DFT results

Task: estimate the MACE-MPA-0 (machine-learned potential) result for Ca4ZnO5 (space group I4).
Answer: conventional cell volume 267.8 Å³ and number of formula units Z 2

Task: estimate the MACE-MPA-0 (machine-learned potential) result for Ta2Nb2CN3 (space group C2/m).
Answer: unit cell volume 174.6 Å³, number of atoms in the cell 16 and volume per atom 10.91 Å³

Task: estimate the r2SCAN result for HgF2 (space group Fm-3m).
Answer: volume of the unit cell (12 atoms) 172.1 Å³ and volume per atom 14.34 Å³

Q: What does PBE+D3 give for CaMg2 (space group P63/mmc)?
A: The volume of the conventional unit cell (Z = 4) is 323.5 Å³.